According to DFT-r2SCAN, Rh2ZnGa (Fm-3m) has a 4p orbital population per Ga atom (occupied states) of 2.3 and a centroid of the occupied Ga 4p PDOS (E_F = 0) of -4.00 eV.
According to DFT-r2SCAN, MgCu4 (I4/m) has a shear modulus of elasticity of 42.7 GPa, an elastic modulus (E) of 114 GPa, a lateral contraction ratio ν of 0.34, a crystallographic density D_x of 7.33 g/cc, a bulk modulus of 119 GPa and a Ranganathan–Ostoja-Starzewski anisotropy index of 3.1.
According to DFT-r2SCAN, Zr2V4Sn3C3 (C2/c) has a density of electronic states at ε_F of 0.56 per eV per atom.
At the HSE06+SOC level, Ag9GaS6 (P1) shows an intrinsic S(600 K) along the σ_max axis of -611 μV K⁻¹, an intrinsic S(900 K) along the σ_max axis of -432 μV K⁻¹, a Seebeck coefficient S of the undoped material at 600 K along the axis of second-highest conductivity of -581 μV K⁻¹, a Seebeck coefficient S of the undoped material at 900 K along the axis of second-highest conductivity of -406 μV K⁻¹, a 600 K undoped thermopower along the axis of third-highest σ of -585 μV K⁻¹ and a 900 K undoped thermopower along the axis of third-highest σ of -405 μV K⁻¹.
At the DFT-r2SCAN level, a (011)-oriented surface of Ba3Ge2B6O16 (P-1) (a half layer of Ba termination above B, from the bulk band edges) shows a surface EA of 0.19 eV.
According to DFT-r2SCAN, BaYPt (P4/nmm) has a bandgap calculated with spin–orbit coupling (SOC) of 0.00 eV.
According to DFT-r2SCAN, BaSr2Zn6 (P6/mmm) has an unscreened intraband plasma energy of 4.96 eV, a smallest eigenvalue of the unscreened plasma frequency tensor of 4.78 eV, an energy of the lowest-lying plasmon of 10.11 eV, a plasmonic quality factor −ε_1/ε_2 at 633 nm of 1.4, a solar absorptance α_s (opaque) of 28 % and a T_vis of a 10 nm film of 50 %.
According to DFT-r2SCAN, La3Ir4Al7 (C2/m) has a C11 of 166 GPa, a C12 of 88.3 GPa, a C13 of 65.6 GPa, a C22 of 179 GPa, a C23 of 94.8 GPa and a C33 of 165 GPa.
According to RPBE, the (001) surface of La5ThAlGe5 (P21/m) has a DFT (RPBE) adsorption energy for N* of -1.34 eV.
At the DFT-HSE06 level, the V_Zn–Si_Ga complex in IGZO (P2/m) (ordered alloy) (remark: the host may rearrange around Si_Ga–v_Zn(+2); a lower state of Si_Ga–v_Zn(+2) may be missing) shows a (+2/−1) thermodynamic transition level above the valence band edge of 0.94 eV and a (+2/−1) thermodynamic transition level below the conduction band edge of 2.05 eV.
According to r2SCAN+rVV10, a Ti2CCl2 contact to GaS monolayer has a W_ad (unrelaxed) of 0.232 J/m^2, an interlayer distance of 3.425 Å, a WF of the contact of 4.540 eV and a vacuum level shift on adding the 2D layer of 0.039 eV.
According to DFT-r2SCAN, Cu2Mg2O3 (C2/m) has a crystallographic density D_x of 4.10 g/cc, an energy relative to the most stable decomposition products of 170 meV atom⁻¹ and a cohesive energy of 4.57 eV/atom.
According to r2SCAN+rVV10, CePdBi (F-43m) has an avg. on-site spring constant k of Ce of 116 N/m, an avg. on-site spring constant k of Pd of 62 N/m and an avg. on-site spring constant k of Bi of 105 N/m.
According to diffusion Monte Carlo on cohesion (with LDA's fixed nodes), Al2Se3 (Cc) has a cohesive energy E_coh from diffusion quantum Monte Carlo of 4.02 eV/atom. When Al2Se3 (phase not stated) is measured, the cohesive energy is 3.93 eV per atom (heats of formation).
At the r2SCAN+rVV10 level, Na3TlBi2Se6 (C2/m) shows a volume per atom of 25.9 Å³ per atom.
According to r2SCAN+rVV10, Au(001) on NaCl(001) (rock salt structure) has an interfacial distance of 2.99 Å.
According to DFT-r2SCAN, AgHg4F10 (C2/m) (remark: has imaginary modes) has a largest imaginary phonon frequency of -129 cm^-1, a maximum phonon wavenumber of 466 cm^-1 and a highest long-wavelength LO phonon frequency ω_LO of 466 cm^-1.
At the r2SCAN+U level, CaLaNiFeO6 (Pc) shows a shear modulus of elasticity of 79.0 GPa, an elastic modulus (E) of 204 GPa, a lateral contraction ratio ν of 0.29, a crystallographic density D_x of 5.82 g/cc, a bulk modulus of 164 GPa and a Ranganathan–Ostoja-Starzewski anisotropy index of 0.04.
At the r2SCAN and r2SCAN+rVV10 level, Ag2WSe4 (I-42m) shows a largest linear electro-optic coefficient of 3.54 pm/V, a maximum electro-optic figure of merit n³r of 64.3 pm/V and a maximum n³r/ε with ε along the applied field of 8.82 pm/V.
According to DFT-HSE06, InGaB2N4 (I-42m) (uniaxial [001] strain of +1.6%) has a computed VBM–CBM gap of 3.16 eV.
At the DFT-r2SCAN level, La2Pd2In (Cmmm) shows a N_5d(E_F) of La in states/(eV·La atom) of 0.83, a N_4f(E_F) of La in states/(eV·La atom) of 0.076, a N_4d(E_F) of Pd in states/(eV·Pd atom) of 0.11, a N_5s(E_F) of In in states/(eV·In atom) of 0.021 and a N_5p(E_F) of In in states/(eV·In atom) of 0.58.
At the DFT-r2SCAN level, quartz-type germanium dioxide shows a wavenumber shift per unit pressure of the highest-lying mode of -1.8 cm-1/GPa, a mode gamma of the highest-energy phonon of -0.08, a minimum mode Grüneisen parameter γ_min (ω ≥ 50 cm-1) of -0.23 and a B_0 of 40 GPa. When GeO2 (P3121) is measured, the bulk modulus is 26.5 GPa (quartz structure, isothermal, fitted pressure derivative 16.8, static compression).
At the DFT-HSE06 level, RaSrSmCu3O6 (P4mm) (remark: 4f levels left out) shows a computed VBM–CBM gap of 1.93 eV.
According to DFT-r2SCAN, La2Pd4AuZn3 (P-4m2) has a plasma frequency ω_p of 4.19 eV, a Fermi velocity v_F (rms) of 5.39 ×10⁵ m/s, a ρ_0 × λ of 16.3 ×10⁻¹⁶ Ω m², a minimum plasma frequency of 4.16 eV, a largest principal plasma frequency of 4.20 eV and a ρλ product along the best axis of 16.1 ×10⁻¹⁶ Ω m².